DFT results

## Tb3Co2Ge7 (Cmmm)
r2SCAN results
volume of the conventional unit cell (Z = 2): 435.1 Å³
volume per atom: 18.13 Å³

## Li4Zn4AsP3 (P-43m)
PBE results
volume of the conventional unit cell (12 atoms): 195.3 Å³

## Tl2VF6 (Fm-3m)
PBEsol results
volume of the conventional unit cell (Z = 4): 612.4 Å³

## Sr2TiF7 (P21/c)
r2SCAN+U results
volume of the conventional unit cell: 536.0 Å³
number of atoms in the cell: 40
volume per atom: 13.40 Å³